Formula; Symmetry; Theory; Remark; Result
BiScSe3; R3m; HSE06+SOC; -; Seebeck coefficient at zero doping and T = 900 K 51 uV/K
SeSi2; Cmcm; HSE06+SOC; -; "Seebeck coefficient at zero doping and T = 300 K -36 uV/K; Seebeck coefficient at zero doping and T = 600 K -36 uV/K; Seebeck coefficient at zero doping and T = 900 K -37 uV/K"
Bi2O2Te; I4/mmm; r²SCAN+SOC; The undoped crystal's own electrons and holes change the coefficient by 10 μV/K or more up to 10²⁰ per cm³ at 300 K, up to 10²⁰ at 600 K and up to 10²⁰ at 900 K, and the second set's often at heavier doping and lower temperature too. Those values, of which some even have their sign reversed, hang on the overlap, and on giving electrons and holes the same relaxation time. r2SCAN can close a real gap. HSE06 gives these bands a gap of 0.05 eV; "intrinsic Seebeck coefficient along the a axis at room temperature 39 uV/K; intrinsic Seebeck coefficient along the a axis at 600 K 17 uV/K; intrinsic Seebeck coefficient along the a axis at 900 K 4 uV/K; c-axis Seebeck coefficient α_c (undoped, T = 300 K) -94 uV/K; c-axis Seebeck coefficient α_c (undoped, T = 600 K) -124 uV/K; c-axis Seebeck coefficient α_c (undoped, T = 900 K) -137 uV/K"
OsPS; P2_1/c; r²SCAN+SOC; The undoped crystal's own electrons and holes change the coefficient by 10 μV/K or more up to 10¹⁹ per cm³ at 900 K, and the second set's often at heavier doping and lower temperature too. Those values hang on the gap, and on giving electrons and holes the same relaxation time. r2SCAN usually makes a gap too narrow. HSE06 gives these bands a gap of 1.56 eV; "thermopower S (undoped, best-conducting direction, 600 K) -220 uV/K; thermopower S (undoped, best-conducting direction, 900 K) -185 uV/K; intrinsic thermopower along the second most conductive direction at 600 K 475 uV/K; intrinsic thermopower along the second most conductive direction at 900 K 382 uV/K; 600 K undoped thermopower along the axis of third-highest σ -173 uV/K; 900 K undoped thermopower along the axis of third-highest σ -174 uV/K"
BiAsSe3; P21/m; r²SCAN+SOC; The undoped crystal's own electrons and holes change the coefficient by 10 μV/K or more up to 10¹⁹ per cm³ at 600 K and up to 10²⁰ at 900 K, and the second set's often at heavier doping and lower temperature too. Those values hang on the gap, and on giving electrons and holes the same relaxation time. r2SCAN usually makes a gap too narrow. HSE06 gives these bands a gap of 0.67 eV; "300 K undoped thermopower along the axis of third-highest σ -136 uV/K; 600 K undoped thermopower along the axis of third-highest σ 65 uV/K; 900 K undoped thermopower along the axis of third-highest σ 60 uV/K"
As3Be2PSi2; C2; r²SCAN+SOC; -; "intrinsic thermopower along the second most conductive direction at 600 K -51 uV/K; intrinsic thermopower along the second most conductive direction at 900 K 57 uV/K; 600 K undoped thermopower along the axis of third-highest σ 172 uV/K; 900 K undoped thermopower along the axis of third-highest σ -41 uV/K"
CuS4ScZr; Imma; r²SCAN+SOC; The undoped crystal's own electrons and holes change the coefficient by 10 μV/K or more up to 10¹⁹ per cm³ at 300 K, up to 10²⁰ at 600 K and up to 10²⁰ at 900 K, and the second set's often at heavier doping and lower temperature too. Those values, of which some even have their sign reversed, hang on the gap, and on giving electrons and holes the same relaxation time. r2SCAN usually makes a gap too narrow. HSE06 gives these bands a gap of 0.74 eV; "intrinsic Seebeck coefficient along the a axis at room temperature 23 uV/K; intrinsic Seebeck coefficient along the a axis at 600 K 14 uV/K; intrinsic Seebeck coefficient along the a axis at 900 K -7 uV/K; Seebeck coefficient along b at zero doping and T = 300 K -126 uV/K; Seebeck coefficient along b at zero doping and T = 600 K -59 uV/K; Seebeck coefficient along b at zero doping and T = 900 K -43 uV/K"
Cu2SeSiTe2; Cmc2_1; HSE06+SOC; -; "intrinsic Seebeck coefficient along the a axis at 600 K -319 uV/K; intrinsic Seebeck coefficient along the a axis at 900 K -206 uV/K; Seebeck coefficient along b at zero doping and T = 600 K -148 uV/K; Seebeck coefficient along b at zero doping and T = 900 K -78 uV/K; c-axis Seebeck coefficient α_c (undoped, T = 600 K) -215 uV/K; c-axis Seebeck coefficient α_c (undoped, T = 900 K) -126 uV/K"
MgN2Zr; Pnma; r²SCAN+SOC; -; Seebeck coefficient at zero doping and T = 900 K 136 uV/K
Ca2Pd3O8; R-3m; r²SCAN+SOC; "The undoped crystal's own electrons and holes change the coefficient by 10 μV/K or more up to 10¹⁹ per cm³ at 900 K, and the second set's often at heavier doping and lower temperature too. Those values, of which some even have their sign reversed, hang on the gap, and on giving electrons and holes the same relaxation time. r2SCAN usually makes a gap too narrow. HSE06 gives these bands a gap of 2.78 eV; The holes are so heavy that they may hop rather than move in bands, which the calculation assumes"; "intrinsic Seebeck coefficient along the a axis at 600 K -744 uV/K; intrinsic Seebeck coefficient along the a axis at 900 K -493 uV/K; c-axis Seebeck coefficient α_c (undoped, T = 600 K) -653 uV/K; c-axis Seebeck coefficient α_c (undoped, T = 900 K) -501 uV/K"
Ag3As2K3; R-3m; HSE06+SOC; -; "intrinsic Seebeck coefficient along the a axis at 900 K -702 uV/K; c-axis Seebeck coefficient α_c (undoped, T = 900 K) 225 uV/K"
Ba4Bi2O; P2_1/m; r²SCAN+SOC; The undoped crystal's own electrons and holes change the coefficient by 10 μV/K or more up to 10¹⁸ per cm³ at 600 K and up to 10¹⁹ at 900 K, and the second set's often at heavier doping and lower temperature too. Those values hang on the gap, and on giving electrons and holes the same relaxation time. r2SCAN usually makes a gap too narrow. HSE06 gives these bands a gap of 0.61 eV; "thermopower S (undoped, best-conducting direction, 300 K) -467 uV/K; thermopower S (undoped, best-conducting direction, 600 K) -279 uV/K; thermopower S (undoped, best-conducting direction, 900 K) 120 uV/K; intrinsic thermopower along the second most conductive direction at room temperature 486 uV/K; intrinsic thermopower along the second most conductive direction at 600 K 220 uV/K; intrinsic thermopower along the second most conductive direction at 900 K -197 uV/K"
CuS2Y; Pnma; r²SCAN+SOC; -; Seebeck coefficient at zero doping and T = 900 K -425 uV/K
CdGeN2; I-42d; r²SCAN+SOC; The undoped crystal's own electrons and holes change the coefficient by 10 μV/K or more up to 10¹⁸ per cm³ at 900 K, and the second set's often at heavier doping and lower temperature too. Those values hang on the gap, and on giving electrons and holes the same relaxation time. r2SCAN usually makes a gap too narrow. HSE06 gives these bands a gap of 2.03 eV; "intrinsic Seebeck coefficient along the a axis at 900 K -510 uV/K; c-axis Seebeck coefficient α_c (undoped, T = 900 K) -581 uV/K"
LiRh2Si2; P4/mbm; HSE06+SOC; -; "Seebeck coefficient at zero doping and T = 300 K 1 uV/K; Seebeck coefficient at zero doping and T = 600 K 2 uV/K; Seebeck coefficient at zero doping and T = 900 K 3 uV/K"
AgSnY; P6_3mc; r²SCAN+SOC; The undoped crystal's own electrons and holes change the coefficient by 10 μV/K or more up to 10²⁰ per cm³ at 300 K, up to 10²⁰ at 600 K and up to 10²¹ at 900 K, and the second set's often at heavier doping and lower temperature too. Those values, of which some even have their sign reversed, hang on the overlap, and on giving electrons and holes the same relaxation time. r2SCAN can close a real gap. HSE06 gives these bands no gap; "intrinsic Seebeck coefficient along the a axis at room temperature -14 uV/K; intrinsic Seebeck coefficient along the a axis at 600 K -25 uV/K; intrinsic Seebeck coefficient along the a axis at 900 K -28 uV/K; c-axis Seebeck coefficient α_c (undoped, T = 300 K) -19 uV/K; c-axis Seebeck coefficient α_c (undoped, T = 600 K) -33 uV/K; c-axis Seebeck coefficient α_c (undoped, T = 900 K) -36 uV/K"
AgBiCa; P6_3mc; HSE06+SOC; -; "intrinsic Seebeck coefficient along the a axis at room temperature -58 uV/K; intrinsic Seebeck coefficient along the a axis at 600 K -78 uV/K; intrinsic Seebeck coefficient along the a axis at 900 K -91 uV/K; c-axis Seebeck coefficient α_c (undoped, T = 300 K) -12 uV/K; c-axis Seebeck coefficient α_c (undoped, T = 600 K) -3 uV/K; c-axis Seebeck coefficient α_c (undoped, T = 900 K) 1 uV/K"
Cu3VSeS3; R3m; r²SCAN+SOC; The undoped crystal's own electrons and holes change the coefficient by 10 μV/K or more up to 10¹⁸ per cm³ at 900 K, and the second set's often at heavier doping and lower temperature too. Those values hang on the gap, and on giving electrons and holes the same relaxation time. r2SCAN usually makes a gap too narrow. HSE06 gives these bands a gap of 1.88 eV; "intrinsic Seebeck coefficient along the a axis at 600 K 598 uV/K; intrinsic Seebeck coefficient along the a axis at 900 K 486 uV/K; c-axis Seebeck coefficient α_c (undoped, T = 600 K) 570 uV/K; c-axis Seebeck coefficient α_c (undoped, T = 900 K) 460 uV/K"
Bi2OS2; Cmc2_1; r²SCAN+SOC; The undoped crystal's own electrons and holes change the coefficient by 10 μV/K or more up to 10¹⁸ per cm³ at 900 K, and the second set's often at heavier doping and lower temperature too. Those values hang on the gap, and on giving electrons and holes the same relaxation time. r2SCAN usually makes a gap too narrow. HSE06 gives these bands a gap of 1.29 eV; "intrinsic Seebeck coefficient along the a axis at 600 K -407 uV/K; intrinsic Seebeck coefficient along the a axis at 900 K -313 uV/K; Seebeck coefficient along b at zero doping and T = 600 K -233 uV/K; Seebeck coefficient along b at zero doping and T = 900 K -178 uV/K; c-axis Seebeck coefficient α_c (undoped, T = 600 K) 179 uV/K; c-axis Seebeck coefficient α_c (undoped, T = 900 K) 209 uV/K"
Ca4GeSi; R-3m; r²SCAN+SOC; The undoped crystal's own electrons and holes change the coefficient by 10 μV/K or more up to 10¹⁹ per cm³ at 600 K and up to 10²⁰ at 900 K, and the second set's often at heavier doping and lower temperature too. Those values, of which some even have their sign reversed, hang on the gap, and on giving electrons and holes the same relaxation time. r2SCAN usually makes a gap too narrow; "intrinsic Seebeck coefficient along the a axis at 600 K -491 uV/K; intrinsic Seebeck coefficient along the a axis at 900 K -347 uV/K; c-axis Seebeck coefficient α_c (undoped, T = 600 K) -518 uV/K; c-axis Seebeck coefficient α_c (undoped, T = 900 K) -359 uV/K"
Te2Y; P4/nmm; r²SCAN+SOC; The undoped crystal's own electrons and holes change the coefficient by 10 μV/K or more up to 10²⁰ per cm³ at 300 K, up to 10²¹ at 600 K and up to 10²¹ at 900 K, and the second set's often at heavier doping and lower temperature too. Those values hang on the overlap, and on giving electrons and holes the same relaxation time. r2SCAN can close a real gap; "intrinsic Seebeck coefficient along the a axis at room temperature 1 uV/K; intrinsic Seebeck coefficient along the a axis at 900 K 2 uV/K"
N3ScY2; P-3m1; HSE06+SOC; -; "Seebeck coefficient at zero doping and T = 600 K -335 uV/K; Seebeck coefficient at zero doping and T = 900 K -228 uV/K"
beta-SnS; Cmcm; HSE06+SOC; -; "Seebeck coefficient at zero doping and T = 300 K 270 uV/K; Seebeck coefficient at zero doping and T = 600 K 126 uV/K; Seebeck coefficient at zero doping and T = 900 K 69 uV/K"
orthorhombic BaNi2P4; -; r²SCAN+SOC; The undoped crystal's own electrons and holes change the coefficient by 10 μV/K or more up to 10²¹ per cm³ at 300 K, up to 10²¹ at 600 K and up to 10²¹ at 900 K, and the second set's often at heavier doping and lower temperature too. Those values hang on the overlap, and on giving electrons and holes the same relaxation time. r2SCAN can close a real gap. HSE06 gives these bands no gap; "c-axis Seebeck coefficient α_c (undoped, T = 300 K) 10 uV/K; c-axis Seebeck coefficient α_c (undoped, T = 600 K) 20 uV/K; c-axis Seebeck coefficient α_c (undoped, T = 900 K) 27 uV/K"
NTa; P-62m; r²SCAN+SOC; The undoped crystal's own electrons and holes change the coefficient by 10 μV/K or more up to 10²⁰ per cm³ at 300 K, up to 10²¹ at 600 K and up to 10²¹ at 900 K, and the second set's often at heavier doping and lower temperature too. Those values, of which some even have their sign reversed, hang on the overlap, and on giving electrons and holes the same relaxation time. r2SCAN can close a real gap. HSE06 gives these bands no gap; "intrinsic Seebeck coefficient along the a axis at room temperature 0 uV/K; intrinsic Seebeck coefficient along the a axis at 600 K 0 uV/K; intrinsic Seebeck coefficient along the a axis at 900 K 0 uV/K; c-axis Seebeck coefficient α_c (undoped, T = 300 K) -3 uV/K; c-axis Seebeck coefficient α_c (undoped, T = 600 K) -6 uV/K; c-axis Seebeck coefficient α_c (undoped, T = 900 K) -9 uV/K"
HfS2; P21/m; r²SCAN+SOC; -; Seebeck coefficient at zero doping and T = 900 K -199 uV/K
PScSe4; P-1; HSE06+SOC; -; Seebeck coefficient at zero doping and T = 900 K -255 uV/K
Zr6O11; Pmm2; HSE06+SOC; -; "intrinsic Seebeck coefficient along the a axis at 600 K 246 uV/K; intrinsic Seebeck coefficient along the a axis at 900 K 118 uV/K; Seebeck coefficient along b at zero doping and T = 600 K -260 uV/K; Seebeck coefficient along b at zero doping and T = 900 K -121 uV/K"
AgPbSm; P6_3mc; r²SCAN+SOC; The undoped crystal's own electrons and holes change the coefficient by 10 μV/K or more up to 10²⁰ per cm³ at 300 K, up to 10²⁰ at 600 K and up to 10²¹ at 900 K, and the second set's often at heavier doping and lower temperature too. Those values, of which some even have their sign reversed, hang on the overlap, and on giving electrons and holes the same relaxation time. r2SCAN can close a real gap. In the DFT code and without spin-orbit coupling, HSE06 gives these bands no gap; "Seebeck coefficient at zero doping and T = 300 K -19 uV/K; Seebeck coefficient at zero doping and T = 600 K -29 uV/K; Seebeck coefficient at zero doping and T = 900 K -32 uV/K"
NdOSbZn; P4/nmm; HSE06; -; "intrinsic Seebeck coefficient along the a axis at 600 K -85 uV/K; intrinsic Seebeck coefficient along the a axis at 900 K 8 uV/K; c-axis Seebeck coefficient α_c (undoped, T = 600 K) -19 uV/K; c-axis Seebeck coefficient α_c (undoped, T = 900 K) -54 uV/K"
Cu2HgS2SnTe2; C2; r²SCAN+SOC; The undoped crystal's own electrons and holes change the coefficient by 10 μV/K or more up to 10¹⁹ per cm³ at 300 K, up to 10²⁰ at 600 K and up to 10²⁰ at 900 K, and the second set's often at heavier doping and lower temperature too. Those values, of which some even have their sign reversed, hang on the gap, and on giving electrons and holes the same relaxation time. r2SCAN usually makes a gap too narrow. HSE06 gives these bands a gap of 0.51 eV; "Seebeck coefficient at zero doping and T = 300 K -88 uV/K; Seebeck coefficient at zero doping and T = 600 K -100 uV/K; Seebeck coefficient at zero doping and T = 900 K -88 uV/K"
InPSSe3; P1; r²SCAN+SOC; -; Seebeck coefficient at zero doping and T = 900 K -286 uV/K